First-principles data

## monoclinic Li₂Fr₂P₂Se₆ (space group C2/m, No. 12)
r2SCAN+rVV10 results
avg. Bader charge (Fr): 0.81 e
avg. Bader charge (Li): 0.88 e
avg. Bader charge (P): 0.41 e
avg. Bader charge (Se): -0.70 e

## orthorhombic AlAu₂Y₆ (space group Immm, No. 71)
r2SCAN meta-GGA results
avg. Bader charge (Y): 1.18 e
avg. Bader charge (Au): -2.36 e
avg. Bader charge (Al): -2.34 e

## cubic InZn₁₃ (space group Fm3̄c, No. 226)
r2SCAN meta-GGA results
avg. Bader charge (Zn): -0.03 e
avg. Bader charge (In): 0.38 e

## monoclinic SnCu₃Se₃S (space group Cm, No. 8)
r2SCAN meta-GGA results
avg. Bader charge (Cu): 0.49 e
avg. Bader charge (Sn): 1.27 e
avg. Bader charge (Se): -0.64 e
avg. Bader charge (S): -0.82 e

## monoclinic ZrNa₃F₇ (space group Cm, No. 8)
r2SCAN meta-GGA results
avg. Bader charge (Na): 0.91 e
avg. Bader charge (Zr): 2.87 e
avg. Bader charge (F): -0.80 e

## Y3Cu3Zn (space group C2/m)
r2SCAN meta-GGA results
avg. Bader charge (Y): 1.52 e
avg. Bader charge (Cu): -1.29 e
avg. Bader charge (Zn): -0.69 e

## AuCu3-type Sn₃Pr
r2SCAN meta-GGA results
avg. Bader charge (Pr): 1.37 e
avg. Bader charge (Sn): -0.46 e

## tetragonal GeV₄S₈ (space group I4̄m2, No. 119)
r2SCAN meta-GGA results
avg. Bader charge (Ge): 1.36 e
avg. Bader charge (V): 1.48 e
avg. Bader charge (S): -0.91 e

## monoclinic PdNi₈Mo₂ (space group C2/m, No. 12)
r2SCAN meta-GGA results
avg. Bader charge (Mo): 0.63 e
avg. Bader charge (Ni): -0.11 e
avg. Bader charge (Pd): -0.38 e

## orthorhombic Ni₄La₃Ge₄ (space group Immm, No. 71)
r2SCAN meta-GGA results
avg. Bader charge (La): 1.53 e
avg. Bader charge (Ni): -0.46 e
avg. Bader charge (Ge): -0.69 e

## trigonal RuLiKBr₆ (space group P312, No. 149)
r2SCAN+rVV10 results
avg. Bader charge (K): 0.85 e
avg. Bader charge (Li): 0.90 e
avg. Bader charge (Ru): 1.13 e
avg. Bader charge (Br): -0.48 e

## orthorhombic BiInZr₆ (space group Amm2, No. 38)
r2SCAN meta-GGA results
avg. Bader charge (Zr): 0.49 e
avg. Bader charge (In): -1.40 e
avg. Bader charge (Bi): -1.52 e